DFT results

When substitutional silicon on the hafnium site neighboring substitutional sulfur on the oxygen site in m-HfO2 is calculated with hybrid DFT (HSE06) (remark: S_O–Si_Hf(+4) has rearranged away from the named sites; a level of S_O–Si_Hf may be missing), the E(+4/0) - E_VBM is 2.13 eV and the E_CBM - E(+4/0) is 3.56 eV. When a vacancy on the tellurium sublattice in LiAlTe2 (I-42d, tetragonal) is calculated with hybrid DFT (HSE06) (remark: further charges may be stable), the E(+2/0) - E_VBM is 0.95 eV, the E_CBM - E(+2/0) is 2.13 eV, the E(0/−2) - E_VBM is 2.65 eV and the E_CBM - E(0/−2) is 0.43 eV. We ran r2SCAN with HSE06 band edges on substitutional chlorine on the oxygen site in KPO3 (P2_1/c, monoclinic) (at (0.27, 0.55, 0.03) on a 4e lattice site) and found that its E(+1/−1) - E_VBM is 3.95 eV and its E_CBM - E(+1/−1) is 3.09 eV. When a vacancy on the selenium sublattice in ordered CdTe0.875Se0.125 (F-43m, cubic) is calculated with r2SCAN+rVV10 with HSE06 band edges (remark: further charges may be stable), the E(+2/0) - E_VBM is 0.83 eV and the E_CBM - E(+2/0) is 0.56 eV. When Ag on Ba's site in BaAgSeF (P4/nmm) is calculated with hybrid DFT (HSE06), the acceptor ionization energy (0/−1) is 0.07 eV and the E_CBM - E(0/−1) is 2.19 eV. When substitutional vanadium on the magnesium site in ordered Mg0.25Zn0.75S (I-42m, tetragonal) is calculated with hybrid DFT (HSE06), the E(+1/0) - E_VBM is 1.93 eV and the donor ionization energy (+1/0) is 1.68 eV. We ran DFT (r2SCAN) on an iron interstitial neighboring a substitutional tin dopant in diamond cubic Si (Fd-3m, cubic) and found that its E(+1/0) - E_VBM is 0.28 eV. We ran r2SCAN+rVV10 with HSE06 band edges on Co on Zn's site in Ag2ZnSiTe4 (I-4) and found that its acceptor ionization energy (0/−1) is 1.05 eV and its E_CBM - E(0/−1) is 0.50 eV. We ran DD-RSH-CAM on substitutional carbon on the oxygen site in Lu2O2(O2) (C2/m, monoclinic) (site multiplicity 4, Wyckoff letter i, coordinates 0.4, 0, 0.55) and found that its E(+2/+1) - E_VBM is 2.43 eV, its E_CBM - E(+2/+1) is 5.10 eV, its E(+1/−1) - E_VBM is 2.45 eV, its E_CBM - E(+1/−1) is 5.09 eV, its E(−1/−2) - E_VBM is 4.36 eV and its E_CBM - E(−1/−2) is 3.17 eV. We ran hybrid DFT (HSE06) on substitutional neodymium on the strontium site in SrCuScSe2S (Cmcm, orthorhombic) (remark: further charges may be stable; 4f levels left out) and found that its E(+1/0) - E_VBM is 1.59 eV and its donor ionization energy (+1/0) is 0.03 eV. We ran r2SCAN with HSE06 band edges on a vacancy on the tantalum sublattice in LiTaO2 (P6_3/mmc, hexagonal) and found that its E(−2/−3) - E_VBM is 2.05 eV and its E_CBM - E(−2/−3) is 0.64 eV. When a hydrogen interstitial in PdGeS3 (C2/m, monoclinic) is calculated with DD-RSH-CAM, the E(+1/0) - E_VBM is 2.23 eV, the donor ionization energy (+1/0) is 0.50 eV, the acceptor ionization energy (0/−1) is 2.24 eV and the E_CBM - E(0/−1) is 0.50 eV. When substitutional tellurium on the antimony site in wurtzite InSb is calculated with hybrid DFT (HSE06), the E(+1/0) - E_VBM is 0.37 eV and the donor ionization energy (+1/0) is 0.00 eV. Experimentally, InSb (F-43m) has a defect level below the conduction band of 0.6 meV (for Te, donor, Sb site) and a defect level below the conduction band of 1 meV (for Te, shallow donor, approximate). We ran r2SCAN with HSE06 band edges on a native phosphorus interstitial in zinc blende GaP and found that its acceptor ionization energy (0/−1) is 1.34 eV and its E_CBM - E(0/−1) is 0.93 eV. When a vacancy on the oxygen sublattice in La2(SeO3)3 (Pnma, orthorhombic) (8d: 0.07, 0.04, 0.85) is calculated with hybrid DFT (HSE06) (remark: further charges may be stable), the E(+2/+1) - E_VBM is 1.54 eV, the E_CBM - E(+2/+1) is 3.52 eV, the E(+1/0) - E_VBM is 2.25 eV and the donor ionization energy (+1/0) is 2.81 eV. We ran DFT (r2SCAN) on a vacancy on the hafnium sublattice in HfSiO4 (I4_1/amd, tetragonal) (remark: the host may rearrange around v_Hf(+2); the host may rearrange around v_Hf(+1)) and found that its E(+2/+1) - E_VBM is -0.03 eV. When substitutional tin on the zinc site neighboring substitutional copper on the zinc site in zincite (ZnO) is calculated with hybrid DFT (HSE06), the E(+2/+1) - E_VBM is 1.79 eV and the E_CBM - E(+2/+1) is 0.74 eV. We ran DD-RSH-CAM on substitutional indium on the tin site in SnO (Pmn2_1, orthorhombic) and found that its E(+1/0) - E_VBM is 0.44 eV, its donor ionization energy (+1/0) is 1.97 eV, its acceptor ionization energy (0/−1) is 1.13 eV and its E_CBM - E(0/−1) is 1.29 eV. When a native yttrium interstitial in YPSe3S (P-1, triclinic) is calculated with hybrid DFT (HSE06) (remark: further charges may be stable), the E(+3/+1) - E_VBM is 0.73 eV and the E_CBM - E(+3/+1) is 1.42 eV. We ran r2SCAN with HSE06 band edges on substitutional chlorine on the oxygen site in Li2PdO2 (Immm, orthorhombic) (remark: further charges may be stable) and found that its E(+1/0) - E_VBM is 2.09 eV and its donor ionization energy (+1/0) is 1.10 eV. When substitutional magnesium on the scandium site in ScSbSe3 (R3m, rhombohedral) is calculated with DD-RSH-CAM, the acceptor ionization energy (0/−1) is 0.01 eV and the E_CBM - E(0/−1) is 1.25 eV. We ran DD-RSH-CAM on a vacancy on the phosphorus sublattice in Li3P7 (P2_12_12_1, orthorhombic) (site at 0.03 0.94 0.57, multiplicity 4, Wyckoff letter a) (remark: further charges may be stable) and found that its E(+3/+1) - E_VBM is 0.06 eV, its E_CBM - E(+3/+1) is 2.82 eV, its E(+1/0) - E_VBM is 1.41 eV, its donor ionization energy (+1/0) is 1.47 eV, its acceptor ionization energy (0/−1) is 1.65 eV and its E_CBM - E(0/−1) is 1.23 eV. When Al on Zn's site in CdZn4Se4S (Imm2) (site 4d at 0 0.4 0.02) is calculated with hybrid DFT (HSE06), the E(+1/0) - E_VBM is 2.28 eV and the donor ionization energy (+1/0) is 0.02 eV. When a vacancy on the phosphorus sublattice in BaCaZnP2 (Cmc2_1, orthorhombic) (site at 0 0.45 0.51, multiplicity 4, Wyckoff letter a) is calculated with r2SCAN+rVV10 with HSE06 band edges (remark: further charges may be stable), the E(+2/+1) - E_VBM is 0.46 eV, the E_CBM - E(+2/+1) is 0.73 eV, the E(+1/0) - E_VBM is 1.18 eV and the donor ionization energy (+1/0) is 0.02 eV. When substitutional niobium on the molybdenum site in Bi10Mo3O24 (C2, monoclinic) (Wyck. 4c, x/a = 0.13, y/b = 0.96, z/c = 0.93) is calculated with DD-RSH-CAM, the E(+1/−1) - E_VBM is 1.39 eV and the E_CBM - E(+1/−1) is 3.19 eV. When a vacancy on the oxygen sublattice in LiGaSi2O6 (C2/c, monoclinic) (8f lattice site located at 0.13, 0.26, 0.67) is calculated with DD-RSH-CAM (remark: further charges may be stable; The perfect crystal gains by a distortion that a defect or a carrier set off in another calculation, so it is probably unstable at 0 K, and these numbers are for the undistorted form), the E(+2/0) - E_VBM is 5.38 eV and the E_CBM - E(+2/0) is 3.44 eV. We ran DFT (r2SCAN) on a native oxygen interstitial in O0.7143Ta0.2857 glass (average over sites) (remark: the same calculation in HSE06 failed its lab check; a learned potential made the glass) and found that its E(+1/0) - E_VBM is 1.03 eV, its acceptor ionization energy (0/−1) is 1.49 eV, its E(−1/−2) - E_VBM is 0.90 eV, its E(0/−2) - E_VBM is 1.20 eV and its E(+1/−2) - E_VBM is 1.14 eV. We ran hybrid DFT (HSE06) on substitutional magnesium on the gallium site in Ba2YGaTe5 (Cmc2_1, orthorhombic) (remark: further charges may be stable) and found that its E(+1/−1) - E_VBM is 0.14 eV and its E_CBM - E(+1/−1) is 0.94 eV. We ran DD-RSH-CAM on a vacancy on the oxygen sublattice in BaTi2O5 (Pnma, orthorhombic) (Wyck. 4c, x/a = 0.27, y/b = 0.25, z/c = 0.72) (remark: further charges may be stable) and found that its E(+2/+1) - E_VBM is 4.29 eV, its E(+1/0) - E_VBM is 6.01 eV and its donor ionization energy (+1/0) is 0.01 eV. We ran hybrid DFT (HSE06) on substitutional barium on the cesium site in Cs2Sn(NH2)6 (P-3, trigonal) and found that its E(+1/−1) - E_VBM is 3.85 eV and its E_CBM - E(+1/−1) is 0.39 eV. We ran hybrid DFT (HSE06) on substitutional arsenic on the selenium site in antifluorite Na2Se (Fm-3m, cubic) and found that its E(+2/+1) - E_VBM is 0.08 eV, its E_CBM - E(+2/+1) is 2.97 eV, its E(+1/0) - E_VBM is 0.68 eV, its donor ionization energy (+1/0) is 2.36 eV, its acceptor ionization energy (0/−1) is 1.92 eV and its E_CBM - E(0/−1) is 1.13 eV. When substitutional magnesium on the boron site neighboring substitutional carbon on the nitrogen site in BN (F-43m, cubic) is calculated with DFT (r2SCAN), the acceptor ionization energy (0/−1) is 1.13 eV and the E(−1/−2) - E_VBM is 3.53 eV.